| Compound | Symmetry | Functional | Calculated E_g [eV] |
|---|---|---|---|
| Ca4Zn | P-421c | r2SCAN | 0.00 |